At the HSE06 + spin-orbit coupling level, p-type transport in K3HSe2O8 (C2/c) shows a maximum power factor per unit relaxation time (PF/τ) at room temperature of 6.6 ×10¹⁰ W/(m K² s) and a maximum power factor per unit relaxation time (PF/τ) at 600 K of 8.3 ×10¹⁰ W/(m K² s).

According to PET-OMat-S (machine-learned potential), rock-salt CaSe (Fm-3m) has a volume per atom of 26.6 A^3/atom.